Calculated properties

| Formula | Space group | Theory | Remark | Result |
|---|---|---|---|---|
| trigonal Ag₂BaS₂ | P3̄m1 | HSE06 hybrid DFT | - | unit cell volume (Z = 1) 121.2 Å³ |
| triclinic Ga₄PtCs₆S₁₀ | P1̄ | r2SCAN meta-GGA | - | unit cell volume (Z = 1) 669.5 Å³; volume per atom 31.88 Å³ |
| LaPt4Ge12 | Im-3 | r2SCAN meta-GGA | - | unit cell volume 649.4 Å³; number of atoms in the cell 34 |
| hexagonal Pt₃YbB₂ | P6/mmm | PET-OMat-S (machine-learned potential) | - | unit cell volume (Z = 1) 84.18 Å³ |
| monoclinic LiSeAsS | Cm | DFT-LDA | - | unit-cell volume 151.2 Å³; number of formula units Z 2; volume per atom 18.90 Å³ |
| trigonal SnKSb | P3m1 | PET-OMAD-S (machine-learned potential) | - | volume of the conventional unit cell 106.3 Å³; number of formula units Z 1 |
| rhombohedral Nb₃Al₂Li₃O₁₂ | R3 | DFT-LDA | - | volume of the conventional unit cell (hexagonal axes, Z = 3) 578.4 Å³ |
| tetragonal GaMn₂AgTe₄ | I4̄2m | MACE-MPA-0 (machine-learned potential) | not the ground state | unit cell volume (Z = 2) 514.6 Å³; volume per atom 32.16 Å³ |
| tetragonal PdW₂Ta₃ | P4/mmm | r2SCAN meta-GGA | - | cell volume V 100.7 Å³; number of atoms in the cell 6; volume per atom 16.78 Å³ |
| tetragonal TcTi₃O | P4/nmm | DFT (PBEsol) | - | cell volume 128.5 Å³; number of atoms in the cell 10 |
| tetragonal CoNiCs₂O₄ | I4̄ | r2SCAN+U | - | unit cell volume (16 atoms) 283.7 Å³ |
| orthorhombic PtCu₂ | Cmcm | EAM (force field) | - | cell volume 144.4 Å³; number of formula units Z 4 |
| tetragonal InPt₅P | P4/mmm | SevenNet-l3i5 (machine-learned potential) | - | unit-cell volume 113.3 Å³; number of atoms in the cell 7 |
| tetragonal NaS₄I | I4₁/amd | PBE+D4 | - | cell volume V 675.9 Å³; number of formula units Z 4; volume per atom 28.16 Å³ |
| Zn2P2O7 | C2/c | r2SCAN+rVV10 | - | unit cell volume 475.6 Å³; number of atoms in the cell 44; volume per atom 10.81 Å³ |
| NbAuB | P-62m | DFT (PBEsol) | - | unit cell volume (Z = 3) 119.2 Å³ |
| NaMnNbO3 | P3m1 | r2SCAN+U | - | unit-cell volume 68.70 Å³; number of formula units Z 1 |
| CaZr2TiN4 | Cmmm | r2SCAN meta-GGA | - | cell volume V 188.2 Å³; number of formula units Z 2 |
| Ca4MgCdNiS7 | R3m | r2SCAN meta-GGA | - | unit cell volume (hexagonal axes, Z = 3) 861.8 Å³; volume per atom 20.52 Å³ |
| H2TiTeO6 | R-3 | DFT (PBE) | - | cell volume (hexagonal axes) 260.5 Å³; number of atoms in the cell 30 |
| ScAu | Pm-3m | DFT (PBE) | - | unit cell volume (Z = 1) 39.50 Å³; volume per atom 19.75 Å³ |
| orthorhombic Ag₂Ca₃ | Immm | MS0 | - | unit cell volume 296.5 Å³; number of atoms in the cell 10 |
| Al3N2Sb | I-4m2 | r2SCAN meta-GGA | - | volume of the conventional unit cell (12 atoms) 188.4 Å³ |
| monoclinic SnSi₂O₆ | C2 | rigid-ion Morse (force field) | doubtful: it relaxed to a cell whose proportions differ from the given one's by over 8% | volume of the conventional unit cell 266.9 Å³; number of atoms in the cell 18 |
| rhombohedral Zn₁₂AuCu₆ | R3̄ | r2SCAN meta-GGA | - | unit-cell volume (hexagonal axes, Z = 3) 749.6 Å³; volume per atom 13.15 Å³ |
| α-quartz silicon dioxide | P3₂21 | mBEEF | - | cell volume V (9 atoms) 117.0 Å³ |
| hexagonal diamond elemental silicon | P6₃/mmc | WC | - | volume of the conventional unit cell (4 atoms) 81.18 Å³; volume per atom 20.30 Å³ |
| monoclinic CrRbCl₃ | C2/c | DFT (PBE) | - | volume of the unit cell (Z = 4) 568.2 Å³; volume per atom 28.41 Å³ |
| ScInNb2S4Se4 | Cm | rev-vdW-DF2 | - | cell volume V (24 atoms) 550.7 Å³; volume per atom 22.95 Å³ |
| monoclinic RhLi₂Ag₂O₄ | C2/m | DFT (PBEsol) | - | volume of the unit cell (18 atoms) 203.0 Å³; volume per atom 11.28 Å³ |
| B20 AlPt | P2₁3 | MEAM (force field) | - | unit cell volume (Z = 4) 116.0 Å³ |
| trigonal AlGa₂NP₂ | P3m1 | SevenNet-0 (machine-learned potential) | - | conventional cell volume 216.0 Å³; number of atoms in the cell 12; volume per atom 18.00 Å³ |